Simulation summary

formula; symmetry; case; functional; mean lattice thermal conductivity in HSE06 at 300 K [W/(m K)]; lattice thermal conductivity in its worst direction at 300 K by the Boltzmann equation in HSE06 [W/(m K)]; ratio of the best direction's lattice thermal conductivity to the worst's at 300 K by the Boltzmann equation in HSE06; mean width of the phonons, as a share of their frequency, at 300 K by the Boltzmann equation in HSE06 [%]; share of the lattice thermal conductivity that is tunnelling between modes at 300 K by the Boltzmann equation in HSE06 [%]
rhombohedral PoTe3O12; R-3, #148; temperature: 300; Boltzmann equation in the hybrid HSE06; 35.8; 31.62; 1.39; 0.80; 2.00